First-principles data

Compound  Symmetry  Functional  Perceptual lightness L*  CIELAB a*  Yellowness (b*)  Chroma C*
Ca3Au2Zn  No. 123  r2SCAN  76  16  13  21
YCuSb2  No. 129  r2SCAN  75  2  0.00  2
SrNiPdAs2  No. 129  r2SCAN  73  1  17  17
Pd3Al  I4/mcm  r2SCAN  82  -3  1  4